First-principles data

crystal	space group	method	result
MgHfCo2	No. 123	DFT (r2SCAN)	EFG tensor eigenvalue V_zz for Mg -0.18 ×10²¹ V/m²; Mg-site field-gradient asymmetry parameter 0.00; magnitude of C_Q(Mg) 0.862 MHz; highest Mg NQR frequency 0.259 MHz; EFG tensor eigenvalue V_zz for Hf 13.2 ×10²¹ V/m²; Hf-site field-gradient asymmetry parameter 0.00
ScTiRh2	No. 123	DFT (r2SCAN)	EFG tensor eigenvalue V_zz for Sc -1.63 ×10²¹ V/m²; Sc-site field-gradient asymmetry parameter 0.00; magnitude of C_Q(Sc) 8.70 MHz; highest Sc NQR frequency 1.86 MHz; EFG tensor eigenvalue V_zz for Ti -0.22 ×10²¹ V/m²; Ti-site field-gradient asymmetry parameter 0.00
K2NiZr2F12·6H2O	No. 14	r²SCAN+U	EFG tensor eigenvalue V_zz for K 1.18 ×10²¹ V/m²; K-site field-gradient asymmetry parameter 0.61; magnitude of C_Q(K) 1.73 MHz; highest K NQR frequency 0.915 MHz; EFG tensor eigenvalue V_zz for Ni 1.67 ×10²¹ V/m²; Ni-site field-gradient asymmetry parameter 0.82
Nb4Rh	No. 166	DFT (r2SCAN)	EFG tensor eigenvalue V_zz for Rh 2.90 ×10²¹ V/m²; Rh-site field-gradient asymmetry parameter 0.00
Pd2Pt3Cu2	No. 12	DFT (r2SCAN)	EFG tensor eigenvalue V_zz for Pd -1.27 ×10²¹ V/m²; magnitude of C_Q(Pd) 20.3 MHz; highest Pd NQR frequency 6.02 MHz; EFG tensor eigenvalue V_zz for Cu 1.47 ×10²¹ V/m²; Cu-site field-gradient asymmetry parameter 0.29
LaFeGe3	Cmmm	DFT (r2SCAN)	EFG tensor eigenvalue V_zz for La -1.61 ×10²¹ V/m²; La-site field-gradient asymmetry parameter 0.01; magnitude of C_Q(La) 8.03 MHz; highest La NQR frequency 1.72 MHz; EFG tensor eigenvalue V_zz for Fe -1.34 ×10²¹ V/m²; Fe-site field-gradient asymmetry parameter 0.61
CuNbN2	R-3m	DFT (r2SCAN)	EFG tensor eigenvalue V_zz for Cu -10.0 ×10²¹ V/m²; Cu-site field-gradient asymmetry parameter 0.00; magnitude of C_Q(Cu) 53.3 MHz; highest Cu NQR frequency 26.6 MHz; EFG tensor eigenvalue V_zz for Nb 4.26 ×10²¹ V/m²; Nb-site field-gradient asymmetry parameter 0.00
CsTl2Bi	No. 59	r²SCAN+rVV10	EFG tensor eigenvalue V_zz for Cs 2.33 ×10²¹ V/m²; Cs-site field-gradient asymmetry parameter 0.42; magnitude of C_Q(Cs) 0.193 MHz; highest Cs NQR frequency 0.041 MHz; EFG tensor eigenvalue V_zz for Tl -11.2 ×10²¹ V/m²; Tl-site field-gradient asymmetry parameter 0.42
Rb3KI4	No. 13	r²SCAN+rVV10	EFG tensor eigenvalue V_zz for K -0.092 ×10²¹ V/m²; K-site field-gradient asymmetry parameter 0.43; magnitude of C_Q(K) 0.134 MHz; highest K NQR frequency 0.069 MHz
Sr2PdZn4Ga3	P-4m2	DFT (r2SCAN)	EFG tensor eigenvalue V_zz for Sr -0.96 ×10²¹ V/m²; Sr-site field-gradient asymmetry parameter 0.62; magnitude of C_Q(Sr) 7.10 MHz; highest Sr NQR frequency 1.15 MHz; EFG tensor eigenvalue V_zz for Pd 7.17 ×10²¹ V/m²; Pd-site field-gradient asymmetry parameter 0.00
Ca2RhPd3Ge4	No. 115	DFT (r2SCAN)	EFG tensor eigenvalue V_zz for Ca 0.80 ×10²¹ V/m²; Ca-site field-gradient asymmetry parameter 0.22; magnitude of C_Q(Ca) 0.790 MHz; highest Ca NQR frequency 0.168 MHz; EFG tensor eigenvalue V_zz for Rh -0.99 ×10²¹ V/m²; Rh-site field-gradient asymmetry parameter 0.00
ZrIrGa4	Cmcm	DFT (r2SCAN)	EFG tensor eigenvalue V_zz for Zr 7.41 ×10²¹ V/m²; Zr-site field-gradient asymmetry parameter 0.85; magnitude of C_Q(Zr) 31.5 MHz; highest Zr NQR frequency 8.54 MHz
Rb6CaBr8	No. 148	r²SCAN+rVV10	EFG tensor eigenvalue V_zz for Rb 1.53 ×10²¹ V/m²; Rb-site field-gradient asymmetry parameter 0.80; magnitude of C_Q(Rb) 4.95 MHz; highest Rb NQR frequency 2.72 MHz; EFG tensor eigenvalue V_zz for Ca 0.09 ×10²¹ V/m²; Ca-site field-gradient asymmetry parameter 0.00
ZrAl3-type Pd3Tl	No. 139	DFT (r2SCAN)	EFG tensor eigenvalue V_zz for Tl -1.18 ×10²¹ V/m²; Tl-site field-gradient asymmetry parameter 0.00
PrRe4Si2	No. 65	DFT (r2SCAN)	EFG tensor eigenvalue V_zz for Si 2.19 ×10²¹ V/m²; Si-site field-gradient asymmetry parameter 0.16
Ta3RuRh2	Imma	DFT (r2SCAN)	EFG tensor eigenvalue V_zz for Ru 0.33 ×10²¹ V/m²; Ru-site field-gradient asymmetry parameter 0.97; magnitude of C_Q(Ru) 3.62 MHz; highest Ru NQR frequency 0.963 MHz